Simulation summary

According to r2SCAN with HSE06 band edges, interstitial H in 2H-BaNiO3 (space group P63/mmc) has a transition level above valence band (+1/0) of 2.41 eV, a transition level below conduction band (+1/0) of 0.84 eV, a transition level above valence band (0/-1) of 2.42 eV and a transition level below conduction band (0/-1) of 0.83 eV.
According to HSE06, C-site Al in Si$_{2}$(CN$_{2}$)N$_{2}$ (space group Aea2, #41) (remark: further charges may be stable) has a transition level above valence band (+2/+1) of 0.82 eV, a transition level below conduction band (+2/+1) of 4.97 eV, a transition level above valence band (+1/0) of 1.37 eV, a transition level below conduction band (+1/0) of 4.42 eV, a transition level above valence band (0/-1) of 2.15 eV and a transition level below conduction band (0/-1) of 3.64 eV.
According to r2SCAN with HSE06 band edges, antisite Nb on the In sublattice in indium niobium oxide InNbO$_{4}$ (space group C2/m, #12) has a transition level above valence band (+2/+1) of 3.66 eV, a transition level above valence band (+1/0) of 4.04 eV and a transition level above valence band (0/-1) of 4.76 eV.
According to HSE06, interstitial N in Hf2ON2 (space group I4/mmm) (remark: further charges may be stable) has a transition level above valence band (+3/+1) of 0.40 eV, a transition level below conduction band (+3/+1) of 2.62 eV, a transition level above valence band (+1/0) of 0.68 eV, a transition level below conduction band (+1/0) of 2.35 eV, a transition level above valence band (0/-1) of 1.49 eV and a transition level below conduction band (0/-1) of 1.53 eV.
At the HSE06 level, Sn vacancy in Ti3Sn7O20 (space group Cmmm) (site 4l at 0 0.5 0.1) shows a transition level above valence band (+1/0) of 1.35 eV, a transition level below conduction band (+1/0) of 2.36 eV, a transition level above valence band (0/-1) of 1.43 eV and a transition level below conduction band (0/-1) of 2.28 eV.
At the HSE06 level, antisite Y on the Sr sublattice in strontium yttrium fluoride SrYF$_{5}$ (space group C2/c, #15) shows a transition level above valence band (+1/0) of 8.36 eV, a transition level below conduction band (+1/0) of 1.12 eV, a transition level above valence band (0/-1) of 8.76 eV, a transition level below conduction band (0/-1) of 0.72 eV, a transition level above valence band (-1/-2) of 9.18 eV and a transition level below conduction band (-1/-2) of 0.31 eV.
At the r2SCAN+rVV10 with HSE06 band edges level, a missing Tm atom in sodium thulium indium selenide Na$_{3}$Tm$_{2}$InSe$_{6}$ (space group C2/m, #12) (remark: further charges may be stable; 4f levels left out) shows a transition level above valence band (-2/-3) of 1.22 eV and a transition level below conduction band (-2/-3) of 0.99 eV.
According to HSE06, Se vacancy in Zn3SeS2 (space group Cc) (remark: further charges may be stable) has a transition level above valence band (+2/0) of 1.60 eV, a transition level below conduction band (+2/0) of 1.38 eV, a transition level above valence band (0/-2) of 2.67 eV and a transition level below conduction band (0/-2) of 0.31 eV.
At the r2SCAN level, Ti on Mg's site in amorphous MgAl2O4 (mean over sites) (remark: the same calculation in HSE06 failed its lab check; a learned potential made the glass) shows a transition level above valence band (+2/+1) of 2.10 eV, a transition level above valence band (+1/0) of 3.51 eV and a transition level above valence band (0/-1) of 4.39 eV.
According to r2SCAN with HSE06 band edges, a missing O atom in barium tantalum vanadium oxide BaTa$_{2}$V$_{2}$O$_{11}$ (space group R-3m, #166) (9d site (0.5, 0, 0.5)) (remark: further charges may be stable; By its imaginary polar vibration the perfect crystal would distort at 0 K, and these numbers are for the undistorted form) has a transition level above valence band (+2/+1) of 3.23 eV and a transition level below conduction band (+2/+1) of 0.86 eV.
According to DD-RSH-CAM, Ag-site Sr in silver copper aluminum telluride AgCuAl$_{2}$Te$_{4}$ (space group I-42m, #121) has a transition level above valence band (+1/0) of 1.78 eV and a transition level below conduction band (+1/0) of 0.02 eV.
At the PBE0 level, a pair made of antisite Zn on the Ga sublattice and a missing Ga atom in indium gallium zinc oxide InGaZnO$_{4}$ (space group P2/m, #10) (ordered mixed crystal) (remark: Zn_Ga–v_Ga(-4) may not be converged) shows a transition level above valence band (-3/-4) of 2.77 eV.
At the HSE06 level, S on Ga's site in AgGaS2 (space group Pna21) (remark: further charges may be stable) shows a transition level above valence band (+1/0) of 0.50 eV, a transition level below conduction band (+1/0) of 1.88 eV, a transition level above valence band (0/-1) of 1.01 eV, a transition level below conduction band (0/-1) of 1.37 eV, a transition level above valence band (-1/-3) of 2.35 eV and a transition level below conduction band (-1/-3) of 0.03 eV.
At the r2SCAN with HSE06 band edges level, O-site C in orthorhombic Al$_{2}$Mo$_{3}$O$_{12}$ (8d site (0.02, 0.18, 0.42)) (remark: further charges may be stable) shows a transition level above valence band (-1/-2) of 4.82 eV and a transition level below conduction band (-1/-2) of 0.47 eV.
At the r2SCAN level, a pair made of S-site Cl and a missing W atom in 2H-WS$_{2}$ shows a transition level above valence band (0/-1) of 0.14 eV and a transition level above valence band (-1/-2) of 0.69 eV.
According to r2SCAN, interstitial Na in a-Zr$_{16.67}$Si$_{16.67}$O$_{66.67}$ (mean across sites) (remark: the same calculation in HSE06 failed its lab check; a learned potential made the glass) has a transition level above valence band (+1/0) of 3.89 eV.